DFT results

In2Sc5N7 (I-4m2) | PET-OMat-S (machine-learned potential) | unit cell volume (Z = 2) 421.7 Å³ | volume per atom 15.06 Å³
As3In4Sb (P-43m, cubic) | DFT (r2SCAN) | unit cell volume 241.2 Å³ | number of formula units Z 1
Hf2Ir3Ni3 (Pmmm, orthorhombic) | DFT (PBEsol) | unit cell volume (Z = 1) 111.0 Å³
Ge6SiO8 (P63mc) | DFT (PBEsol) | unit cell volume 477.1 Å³ | number of atoms in the cell 30
ZrSe2 (P42/nmc) | r2SCAN+D3(BJ) | unit cell volume 142.5 Å³ | number of formula units Z 2 | volume per atom 23.74 Å³
2H-Se2W | DFT (LDA) | unit cell volume 117.7 Å³ | number of formula units Z 2
double perovskite GeLa2MgO6 | LDA+U | unit cell volume (hexagonal axes) 338.2 Å³ | number of formula units Z 3
Ba6Ni5O15 (R32, rhombohedral) | DFT (PBEsol) | unit cell volume (hexagonal axes, Z = 3) 1059 Å³ | volume per atom 13.57 Å³
Ni3P2Zr (C2/m, monoclinic) | DFT (r2SCAN) | unit cell volume (36 atoms) 451.1 Å³
Fe2Mn3Pt3 (P4mm, tetragonal) | DFT (PBEsol) (remark: doubtful) | unit cell volume 100.7 Å³ | number of formula units Z 1
Se5SnZn4 (I-4m2, tetragonal) | DFT (r2SCAN) | unit cell volume (Z = 2) 504.3 Å³
Ga5AlP5As (P3m1) | PET-OMAD-S (machine-learned potential) | unit cell volume 247.0 Å³ | number of formula units Z 1 | volume per atom 20.59 Å³
TeTl2 (C2/c, monoclinic) | rVV10 | unit cell volume (Z = 44) 4636 Å³
C3Ta3W (R-3m, rhombohedral) | DFT (r2SCAN) | unit cell volume (hexagonal axes, 42 atoms) 504.4 Å³
CuGe4 (P3121, trigonal) | hybrid DFT (HSE06) | unit cell volume 270.2 Å³ | number of atoms in the cell 15 | volume per atom 18.01 Å³
Ga5Ti4Zn (P4/m, tetragonal) | DFT (r2SCAN) | unit cell volume 154.3 Å³ | number of atoms in the cell 10
LaMnGa (P4/nmm) | DFT (r2SCAN) (remark: not the ground state; doubtful) | unit cell volume 141.9 Å³ | number of atoms in the cell 6 | volume per atom 23.65 Å³
AlCsPoTe (Fmmm, orthorhombic) | HSEsol | unit cell volume (32 atoms) 1189 Å³ | volume per atom 37.16 Å³
Al5AuLaPt (Imm2, orthorhombic) | DFT (r2SCAN) | unit cell volume 302.5 Å³ | number of atoms in the cell 16
Se2SnY4 (Cmcm, orthorhombic) | r2SCAN+rVV10 | unit cell volume (Z = 4) 746.2 Å³
GaNi6Si2 (P-62m, hexagonal) | DFT (r2SCAN) | unit cell volume 98.46 Å³ | number of formula units Z 1
Sc2TlSe (R3m) | PET-MAD-S 1.6 (machine-learned potential) | unit cell volume (hexagonal axes) 271.9 Å³ | number of atoms in the cell 12
Al4AsP3 (P-43m, cubic) | DFT (LDA) | unit cell volume 165.9 Å³ | number of formula units Z 1
AgScSiSe4 (I-4) | MS1 | unit cell volume 373.8 Å³ | number of formula units Z 2
Li4SSe (P4/mmm, tetragonal) | DFT (PBEsol) | unit cell volume 97.63 Å³ | number of formula units Z 1
K2ZnS2 (Ibam) | hybrid DFT (HSE06) | unit cell volume (Z = 4) 531.4 Å³ | volume per atom 26.57 Å³
BeMgSe4Zn2 (Fmm2, orthorhombic) | DFT (r2SCAN) | unit cell volume (Z = 4) 703.9 Å³
Na2SbO3 (C2/m) | DFT (r2SCAN) | unit cell volume 298.6 Å³ | number of formula units Z 4 | volume per atom 12.44 Å³
CsKPdC2 (P3m1) | vdW-DF-C09 | unit cell volume (Z = 1) 127.7 Å³
CaO3Zr (R3c, rhombohedral) | DFT (LDA) | unit cell volume (hexagonal axes) 380.5 Å³ | number of formula units Z 6 | volume per atom 12.68 Å³
MgRh (R-3m, rhombohedral) | MS1 | unit cell volume (hexagonal axes) 88.55 Å³ | number of atoms in the cell 6
CoIrMo4Si2 (P-4m2, tetragonal) | hybrid DFT (HSE06) | unit cell volume 111.2 Å³ | number of formula units Z 1